{"compound": "K4O4Os", "space_group": "C2/m, No. 12", "method": "r²SCAN", "maximum spin moment within an atomic sphere [Bohr magnetons]": 0.81}
{"compound": "Co2IrY5", "space_group": "I4/mcm, No. 140", "method": "r²SCAN", "maximum spin moment within an atomic sphere [Bohr magnetons]": 1.20, "energy difference E_non-AM − E_AM between the most stable non-altermagnetic and altermagnetic orders [meV per magnetic atom]": -43}